Computed values

## barium vanadium nitride BaVN3 [Cmcm, #63]
r²SCAN results
unsigned quadrupole coupling constant (QCC) of V: 3.37 MHz
highest-frequency V NQR line: 0.668 MHz

## CePdGa [Pnma]
r²SCAN results
unsigned quadrupole coupling constant (QCC) of Ga: 22.1 MHz
highest-frequency Ga NQR line: 11.6 MHz

## SbO2F [Pnna]
r²SCAN results
unsigned quadrupole coupling constant (QCC) of O: 7.15 MHz
highest-frequency O NQR line: 1.94 MHz
Vzz(F): 16.6 ×10²¹ V/m²
fluorine electric field gradient (EFG) asymmetry parameter: 0.19

## Ti-Pd-Zn compound Ti3PdZn2 [Pmmm, #47]
r²SCAN results
unsigned quadrupole coupling constant (QCC) of Zn: 14.2 MHz
highest-frequency Zn NQR line: 4.26 MHz

## Co-Ni-Rh compound Co2Ni2Rh [C2/m, #12]
r²SCAN results
unsigned quadrupole coupling constant (QCC) of Ni: 3.21 MHz
highest-frequency Ni NQR line: 1.64 MHz
Vzz(Rh): -1.42 ×10²¹ V/m²
rhodium electric field gradient (EFG) asymmetry parameter: 0.79

## strontium cobalt rhodium oxide Sr2CoRhO6 [C2/m, #12]
r²SCAN+U results
unsigned quadrupole coupling constant (QCC) of Co: 123 MHz
highest-frequency Co NQR line: 26.2 MHz
Vzz(Rh): -4.47 ×10²¹ V/m²
rhodium electric field gradient (EFG) asymmetry parameter: 0.05

## copper manganese americium oxide CuMnAm2O6 [P21/c, #14]
r²SCAN+U results
unsigned quadrupole coupling constant (QCC) of Mn: 12.5 MHz
highest-frequency Mn NQR line: 3.62 MHz

## hafnium gold zinc nitride Hf4AuZnN2 [P-6m2, #187]
r²SCAN results
unsigned quadrupole coupling constant (QCC) of N: 0.236 MHz
highest-frequency N NQR line: 0.177 MHz

## potassium zirconium fluoride KZr2F8 [C2/m, #12]
r²SCAN results
unsigned quadrupole coupling constant (QCC) of Zr: 8.28 MHz
highest-frequency Zr NQR line: 2.28 MHz

## zirconium cobalt germanide ZrCo4Ge6 [I-42m, #121]
r²SCAN results
unsigned quadrupole coupling constant (QCC) of Co: 28.7 MHz
highest-frequency Co NQR line: 6.12 MHz

## BaGeO8V2 [P-3, #147]
r²SCAN results
unsigned quadrupole coupling constant (QCC) of Ge: 4.67 MHz
highest-frequency Ge NQR line: 0.778 MHz
Vzz(V): 1.08 ×10²¹ V/m²
vanadium electric field gradient (EFG) asymmetry parameter: 0.00
unsigned quadrupole coupling constant (QCC) of V: 1.35 MHz
highest-frequency V NQR line: 0.290 MHz

## AsCa4NTe [Cmcm, #63]
r²SCAN+rVV10 results
unsigned quadrupole coupling constant (QCC) of N: 0.908 MHz
highest-frequency N NQR line: 0.702 MHz
Vzz(Te): -6.02 ×10²¹ V/m²
tellurium electric field gradient (EFG) asymmetry parameter: 0.26